Simulation summary

Formula, Space group, System, Method, Remark, Result, experimental value
HfTi3N, Pmn21, (010) surface, r2SCAN, -, E_vac − EF 3.42 eV, -
Rb2AgRhH6, P-3m1, -4.5% biaxial strain in the (0001) plane, r2SCAN, without LO-TO splitting, highest optical phonon frequency at Γ 1848 cm-1, -
OsSi2, Cmce, -, r2SCAN, -, shear modulus of elasticity 135 GPa; Young's modulus 336 GPa; Poisson coefficient 0.25; volumetric mass density 9.66 g/cm³; bulk modulus B 219 GPa; AU 0.08, "density = 9.66 g/cm³ (orthorhombic, X-ray density, X-ray diffraction)"
CaHg3STe3, Amm2, -, HSE06, -, formation energy from the elements -0.48 eV atom⁻¹, -
α-NaMnO2, C2/m, at 300 kelvin, r2SCAN+U, -, "single-grain lattice thermal conductivity κl (a axis, 100 nm grain) 6.3 W/m·K; lattice thermal conductivity κL of an individual 100 nm crystallite along the b axis 22 W/m·K; lattice contribution to the thermal conductivity along c within one grain of size 100 nm 4.2 W/m·K", -
CuAu8In2, C2/m, -, r2SCAN, -, CIELAB lightness L* 86; a* value 4; b* value 7; C*ab 8, -
YbSiN2, I-42d, -, HSE06, -, calculated bandgap energy 3.10 eV, -
BaSr11Al4O16F4, P422, -, r2SCAN, -, bulk modulus B0 100 GPa, -
AuInS2, Iba2, -, r2SCAN+rVV10, -, volumetric mass density 6.78 g/cm³; cohesive energy of the solid 3.57 eV atom⁻¹, -
D022 MoNi3, I4/mmm, -, PBEsol, -, bulk modulus B0 260 GPa, -
LaTa2SiGeC, P4mm, -, r2SCAN, -, average DOS within approximately ±0.4 eV of the Fermi level 0.508 states/eV per atom; enthalpy of mixing ΔH_mix from the P4/mmm end members LaTa2Si2C and LaTa2Ge2C -3.510 meV per atom, -
PdP2, C2/c, "(001) surface, half a layer of Pd termination above P", r2SCAN, -, Δz of surface Pd (positive away from the slab center) -0.48 angstrom, -
Hf2MnFeIr2Al2, P-4m2, -, PBEsol, without LO-TO splitting, highest optical phonon frequency at Γ 331 cm-1, -
orthorhombic Sb2S3, -, "point defect Cr_{Sb}, 4c position, (x, y, z) = (0.35, 0.25, 0.96)", HSE06, -, free-to-bound emission linewidth at 300 K (hole capture in charge state -1) 0.44 eV, -
AlB3P2As2, P3m1, "(0001) biaxial strain, ε = +1%", r2SCAN, -, lattice constant a 3.439 angstrom; lattice parameter c 11.63 angstrom; volumetric mass density 3.779 g/cm³; average nearest-neighbor distance ⟨dNN⟩ 2.065 angstrom; shortest center-to-vertex distance in the B coordination polyhedron 1.983 angstrom; first-shell B bond distance (max.) 2.109 angstrom, -
BaCa2Sn, Cmcm, -, r2SCAN, -, θD from elastic constants 186.7 K, -
SrAgSeBr, R-3m, -, r2SCAN+rVV10, -, formation energy from the elements -1.52 eV atom⁻¹, -
HfTi2Zn, P4/mmm, -, r2SCAN, -, hafnium 5d occupation number per atom 3.5; occupied Hf 5d band centre relative to EF -1.54 eV; titanium 3d occupation number per atom 3.0; occupied Ti 3d band centre relative to EF -1.09 eV; zinc 3d occupation number per atom 9.9; occupied Zn 3d band centre relative to EF -6.91 eV, -
C28H16N4O2S2, P-1, -, r2SCAN+rVV10, -, formation energy from the elements 0.07 eV atom⁻¹, -
Ba4Sn3O10, I4/mmm, -, r2SCAN, -, energy above hull (E_hull) 0.0 meV per atom; cohesive energy of the solid 5.25 eV atom⁻¹; volumetric mass density 6.91 g/cm³; formation energy per atom including spin-orbit coupling -2.522 eV atom⁻¹, -
Fr3Mn2Cl7, I4/mmm, -, HSE06, -, calculated direct gap Eg^dir 5.43 eV; calculated band-gap energy (incl. SOC) 5.28 eV, -
beta-MoB2, R-3m, -, OFR2, doubtful: it includes the strain energy of another functional's geometry, formation energy from the elements -0.44 eV atom⁻¹, MoB2 (phase not stated): formation enthalpy = -23 kcal/mol (298 K)
Li2(BH4)(NH2), R-3, -, r2SCAN, -, vibrational Helmholtz free energy at 50 K 189 meV per atom; vibrational Helmholtz free energy at 100 K 188 meV per atom; vibrational Helmholtz free energy at 200 K 183 meV per atom; vibrational Helmholtz free energy at 298 K 174 meV per atom; vibrational Helmholtz free energy at 600 K 122 meV per atom; vibrational Helmholtz free energy at 1000 K 13 meV per atom, -
r-BS, R-3m, -, r2SCAN+rVV10, -, energy spacing of the two uppermost valence bands 1.72 eV, -